| Compound | Symmetry | Case | observed | Method | Remark | Result |
|---|---|---|---|---|---|---|
| Rb3Ag3Sb2 | R-3m | - | - | PBEsol | - | elastic modulus C33 37.02 GPa; elastic modulus C44 10.42 GPa; maximum zone-centre phonon frequency ω_max of the modelled cell 202.6 cm-1; VRH Poisson's ratio 0.303; aggregate compressional wave velocity V_P 2.465 km s⁻¹; S-wave velocity of the polycrystalline material 1.309 km s⁻¹ |
| lanthanum zirconium oxide | C2/m, no. 12 | native lanthanum interstitial | - | r²SCAN with HSE06 band edges | further charges may be stable | (+3/+2) triple donor level above the valence band 3.85 eV; (+3/+2) triple donor level below the conduction band 1.79 eV; (+2/+1) double donor level above the valence band 4.43 eV; (+2/+1) double donor level below the conduction band 1.21 eV |
| LaRh6Si4 | P-6m2, no. 187 | - | - | r2SCAN | - | phonon energy at 50% accumulation of the 77 K electrical resistivity 17 meV |
| In4GeSb2Te | I-42m, no. 121 | - | - | r2SCAN | - | ΔE_f -0.24 eV per atom |
| Cs3Sb2I9 | P63/mmc | - | Cs3Sb2I9 (layered perovskite, P-3m1): band gap = 2.05 eV | HSE06 | - | calculated energy gap 2.08 eV |
| Ca2BiFeO6 | C2/m, no. 12 | - | - | r2SCAN | - | asymptotic Curie temperature -366 K |
| Ga4P3As | P3m1, no. 156 | - | - | PBEsol | - | lowest zone-centre optic mode frequency (negative when imaginary) 54.67 cm-1; mean κ_lat (T = 300 K) 43.46 W/mK; κ_ph(300 K) perpendicular to the c axis 47.40 W/mK; lattice thermal conductivity in the c direction at 300 K 35.57 W/mK; directionally averaged lattice thermal conductivity at 300 K without isotope scattering 45.16 W/mK |
| BaIr2GeP | I4mm, no. 107 | - | - | r2SCAN | - | volume per atom 21.0 A^3/atom |
| zinc-blende InP | F-43m | Cr on In's site | - | r²SCAN, against HSE06's band edges | - | donor ionisation energy (E_C − E_D) 0.91 eV; E_A − E_V 1.07 eV; depth of the deepest CTL from the closest band edge 0.44 eV |
| RbKNa2I4 | P2/m, no. 10 | - | - | r²SCAN with spin–orbit coupling | - | SOC-induced valence-band spin splitting 0.00 meV; valence-band spin-splitting constant 0.00 eV Å; magnitude of the conduction-band spin splitting 0.00 meV; spin-splitting parameter α of the conduction band 0.00 eV Å |
| Ga5Al4SbAs6P2 | Imm2, no. 44 | hydrogen interstitial | - | r²SCAN, against HSE06's band edges | - | H⁺ interstitial formation energy at the valence band edge 1.91 eV |
| Cd4BeTe5 | I-4, no. 82 | - | - | B3LYP | - | ΔE_f -0.61 eV per atom |
| junction between GaAs and In0.125Al0.1875Ga0.6875As, strained to GaAs (001) | - | - | - | HSE06 with spin–orbit coupling | - | CBO (In0.125Al0.1875Ga0.6875As relative to GaAs) 0.032 eV; VBO (GaAs relative to In0.125Al0.1875Ga0.6875As) 0.047 eV; calculated energy gap of GaAs 1.304 eV; calculated energy gap of In0.125Al0.1875Ga0.6875As 1.384 eV |
| Mn2WGe | I4/mmm, no. 139 | - | - | r2SCAN | - | magnetic moment 0.00 μB per atom |
| trirutile Cr2WO6 | - | start: r²SCAN | - | spin-polarised G0W0@r²SCAN (with PBEsol+U's spin-orbit coupling added) | - | E_g (r²SCAN+G₀W₀+SOC) 1.99 eV; CBM spin splitting (G0W0+SOC, r²SCAN starting point) 0.00 eV; energy of the lowest unoccupied d level above the conduction band minimum (G0W0 on r2SCAN, with SOC) 0.00 eV |
| BaSrNi | C2/m, no. 12 | - | - | r²SCAN+rVV10 | - | free-carrier plasma frequency 1.13 eV; rms band velocity at the Fermi level 1.68 ×10⁵ m/s; ρ_0 × λ 74.8 ×10⁻¹⁶ Ω m²; lowest plasma frequency ω_p 0.94 eV; maximum plasma frequency 1.30 eV; ρλ product along the best axis 63.8 ×10⁻¹⁶ Ω m² |
| Pt2AuIn2 | Immm, no. 71 | - | - | r2SCAN | - | free-carrier plasma frequency 6.29 eV; rms band velocity at the Fermi level 9.22 ×10⁵ m/s; ρ_0 × λ 12.2 ×10⁻¹⁶ Ω m²; lowest plasma frequency ω_p 6.19 eV; maximum plasma frequency 6.35 eV; ρλ product along the best axis 11.0 ×10⁻¹⁶ Ω m² |
| anatase titanium(IV) oxide | - | titanium-site vacancy | - | r2SCAN | - | metastable (-1/-2) double acceptor level above the valence band 1.21 eV; metastable (-2/-3) triple acceptor level above the valence band 1.27 eV; metastable (-3/-4) transition level above the valence band 0.42 eV |
| bismuth scandium oxide | R3m, no. 160 | - | - | r2SCAN | - | shortest Sc–O bond length 2.03 angstrom; shortest Bi–O bond length 2.15 angstrom |
| beryllium polonide | P6_3mc, no. 186 | - | - | r²SCAN+rVV10 | - | m*_DOS (electrons) 2.2 mₑ; conduction-band effective DOS at 300 K 8.4e+19 cm⁻³; energy difference between the first and second conduction bands 0.09 eV; hole effective mass 0.52 mₑ; hole DOS mass m_dh 0.84 mₑ; effective density of states in the valence band at 300 K 1.9e+19 cm⁻³ |
| Hf3AlN(001) (Cmcm)/BaTiO3(110) (P4mm) junction | - | - | - | r²SCAN+rVV10 | this method failed a lab check: work of separation | separation work 2.73 J/m2 |
| Sc3ZrIr4BiSb3(100) surface | P-43m, no. 215 | - | - | r2SCAN | - | specific surface energy 1.39 J/m2 |
| Na2Cu2ZrS4 | C2/m | at 300 K | - | r2SCAN | - | 50% thermal conductivity accumulation frequency 50 cm-1; 90% thermal conductivity accumulation frequency 155 cm-1 |
| quartz-type boron arsenate | P3_121, no. 152 | native boron interstitial | - | r²SCAN with HSE06 band edges | - | 0–0 transition energy for electron capture starting from charge state +3 3.76 eV; reorganisation energy λ for electron capture by a centre of charge +3 1.87 eV; average vibrational quantum for electron capture by a centre of charge +3 47 meV; lower limit of the Huang-Rhys parameter for electron capture at q = +3 40.0; classical NMP barrier (e⁻ capture, initial charge state +3) 0.47 eV; emission peak energy for radiative electron capture in charge state +3 1.88 eV |
| HgInPTe | R3m, no. 160 | biaxially strained by +3% in the (10-10) plane | - | r2SCAN | - | lattice constant c 22.75 angstrom; theoretical density 6.322 g/cm^3; mean nearest-neighbor separation 2.628 angstrom; min. P–1NN distance 2.516 angstrom; longest P–X distance (X = first-shell neighbor) 2.649 angstrom; lattice strain perpendicular to the (10-10) planes -2.485 % |
| BaScAu2 | P4/mmm, no. 123 | - | - | PET-OMat-S (machine-learned potential) | - | lowest zone-centre optic mode frequency (negative when imaginary) 57.42 cm-1 |
| Er2SiO4S | Cmce, no. 64 | at a temperature of 600 K | - | r2SCAN | - | κ_L,a 2.0 W/mK; lattice thermal conductivity κ_l in the b direction 1.7 W/mK; phonon thermal conductivity parallel to c 2.1 W/mK |
| Ga2AlAs3 | Cmc2_1, no. 36 | - | - | r²SCAN+D3(BJ) | - | calculated direct band gap 1.402 eV |
| Y2FePt4Si3 | P-4m2, no. 115 | - | - | r2SCAN | - | V_zz(Y) 2.73 ×10²¹ V/m²; η_Q(Y) 0.72; V_zz(Fe) -1.27 ×10²¹ V/m²; η_Q(Fe) 0.00 |
| KCmTe2 | R-3m, no. 166 | - | - | r²SCAN+rVV10 shifted to the HSE06 gap | - | n(0) 2.56; clamped-ion dielectric permittivity ε(∞) 6.54; index of refraction at 589 nm 2.97; static electronic birefringence 0.222; 589 nm birefringence 0.558; direct absorption edge (α = 1 μm⁻¹) 2.11 eV |
| FeCrN2 | I-42d, no. 122 | - | - | r2SCAN | - | shear modulus μ 61.2 GPa; Young's modulus 166 GPa; Poisson's ratio σ 0.36; theoretical density 5.21 g/cm^3; bulk modulus 193 GPa; A^U 0.39 |
| HfSi6 | Cmcm, no. 63 | - | - | r2SCAN | - | volume per atom 18.4 A^3/atom |